First-principles data

crystal & symmetry & functional & result \\
\hline
Pb3Rb2Te5 & C2/m & PET-MAD-S 1.6 (machine-learned potential) & unit cell volume 810.9 Å³; number of formula units Z 2 \\
stannite SnHgCu2Te4 & - & DFT (r2SCAN) & unit cell volume (Z = 2) 484.4 Å³ \\